Li3AlGeO5 in Pna21 / r2SCAN / stiffness coefficient c44: 59.0 GPa / stiffness coefficient c55: 50.7 GPa / stiffness coefficient c66: 50.9 GPa
tetragonal Be2PoTe in I-42d / HSE06+D3 / magnetic moment: 0.0 μB/atom
orthorhombic calcium manganese gallium sulfide Ca2MnGaS5 in Cmc21 / r2SCAN / stiffness coefficient c44: 19.8 GPa / stiffness coefficient c55: 33.8 GPa / stiffness coefficient c66: 30.5 GPa
hexagonal yttrium platinum indium germanide Y7Pt5In6Ge3 in P-6 / r2SCAN / density of states at the Fermi energy: 0.30 per eV per atom